r²SCAN+rVV10 run on La4ZrAs5 in I4 finished: La 5d orbital occupancy per atom = 2.0, La 4f orbital occupancy per atom = 0.2, La 4f-band center vs. EF (occupied states) = -1.94 eV, Zr 4d orbital occupancy per atom = 2.7, Zr 4d-band center vs. EF (occupied states) = -2.68 eV, As 4s orbital occupancy per atom = 1.5
r²SCAN+rVV10 run on C21H17NO in Pc finished: C 2p orbital occupancy per atom = 2.8, VBM-referenced center of mass of the occupied C 2p partial DOS = -4.71 eV, H 1s orbital occupancy per atom = 0.7, VBM-referenced center of mass of the occupied H 1s partial DOS = -5.67 eV, O 2p orbital occupancy per atom = 4.7, VBM-referenced center of mass of the occupied O 2p partial DOS = -2.87 eV
DFT (r2SCAN) run on Sr2Pt7GaP3 in I-4m2 finished: Pt 5d orbital occupancy per atom = 9.0, Pt 5d-band center vs. EF (occupied states) = -3.73 eV, Ga 4s orbital occupancy per atom = 1.3, Ga 4s-band center vs. EF (occupied states) = -7.27 eV, Ga 4p orbital occupancy per atom = 2.2, Ga 4p-band center vs. EF (occupied states) = -4.94 eV
r²SCAN+rVV10 run on C6H8Cl2N4 in C2/c finished: Cl 3p orbital occupancy per atom = 5.7, VBM-referenced center of mass of the occupied Cl 3p partial DOS = -1.04 eV
DFT (r2SCAN) run on Ba2Ga3Si2 in C2/m finished: Si 3p orbital occupancy per atom = 3.1, Si 3p-band center vs. EF (occupied states) = -3.30 eV
DFT (r2SCAN) run on indium hydroxide in R-3 finished: In 5s orbital occupancy per atom = 0.6, VBM-referenced center of mass of the occupied In 5s partial DOS = -4.92 eV, In 5p orbital occupancy per atom = 0.7, VBM-referenced center of mass of the occupied In 5p partial DOS = -3.10 eV, O 2p orbital occupancy per atom = 5.0, VBM-referenced center of mass of the occupied O 2p partial DOS = -2.40 eV
r²SCAN+rVV10 run on Ba2CdO2Br2 in C2/m finished: Ba 5p orbital occupancy per atom = 6.0, VBM-referenced center of mass of the occupied Ba 5p partial DOS = -10.44 eV, Cd 4d orbital occupancy per atom = 9.9, VBM-referenced center of mass of the occupied Cd 4d partial DOS = -6.63 eV, O 2p orbital occupancy per atom = 5.4, VBM-referenced center of mass of the occupied O 2p partial DOS = -0.70 eV
DFT (r2SCAN) run on BaPt4B in Pnma finished: Ba 5p orbital occupancy per atom = 6.0, Ba 5p-band center vs. EF (occupied states) = -12.98 eV, Pt 5d orbital occupancy per atom = 9.0, Pt 5d-band center vs. EF (occupied states) = -3.20 eV, B 2p orbital occupancy per atom = 2.5, B 2p-band center vs. EF (occupied states) = -5.23 eV
DFT (r2SCAN) run on La2Ti3O9 in C2/m finished: O 2p orbital occupancy per atom = 4.9, VBM-referenced center of mass of the occupied O 2p partial DOS = -2.25 eV
r²SCAN+rVV10 run on C4H6AgF6N2Sb in P21/c finished: C 2p orbital occupancy per atom = 2.7, VBM-referenced center of mass of the occupied C 2p partial DOS = -5.08 eV, N 2p orbital occupancy per atom = 3.7, VBM-referenced center of mass of the occupied N 2p partial DOS = -3.96 eV, H 1s orbital occupancy per atom = 0.6, VBM-referenced center of mass of the occupied H 1s partial DOS = -5.25 eV
DFT (r2SCAN) run on La2AlSn2 in Immm finished: Sn 5s orbital occupancy per atom = 1.3, Sn 5s-band center vs. EF (occupied states) = -7.32 eV, Sn 5p orbital occupancy per atom = 2.8, Sn 5p-band center vs. EF (occupied states) = -2.26 eV
r²SCAN+U run on Ca2AlMoO5 in Cc finished: Al 3p orbital occupancy per atom = 0.7, VBM-referenced center of mass of the occupied Al 3p partial DOS = -5.51 eV, Mo 4d orbital occupancy per atom = 4.2, VBM-referenced center of mass of the occupied Mo 4d partial DOS = -3.09 eV, O 2p orbital occupancy per atom = 5.2, VBM-referenced center of mass of the occupied O 2p partial DOS = -4.21 eV
DFT (r2SCAN) run on Ba3Si4 in P42/mnm finished: Ba 5p orbital occupancy per atom = 6.0, VBM-referenced center of mass of the occupied Ba 5p partial DOS = -13.80 eV, Si 3p orbital occupancy per atom = 3.4, VBM-referenced center of mass of the occupied Si 3p partial DOS = -2.38 eV
DFT (r2SCAN) run on Li3Ta3TeO12 in P1 finished: Ta 5d orbital occupancy per atom = 2.3, VBM-referenced center of mass of the occupied Ta 5d partial DOS = -3.46 eV, Te 5s orbital occupancy per atom = 0.7, VBM-referenced center of mass of the occupied Te 5s partial DOS = -9.50 eV, Te 5p orbital occupancy per atom = 1.2, VBM-referenced center of mass of the occupied Te 5p partial DOS = -5.59 eV
r²SCAN+rVV10 run on Ba2YScS5 in Cmc21 finished: Ba 5p orbital occupancy per atom = 6.0, VBM-referenced center of mass of the occupied Ba 5p partial DOS = -11.75 eV, Y 4d orbital occupancy per atom = 1.8, Sc 3d orbital occupancy per atom = 1.6, S 3p orbital occupancy per atom = 5.1, VBM-referenced center of mass of the occupied S 3p partial DOS = -1.65 eV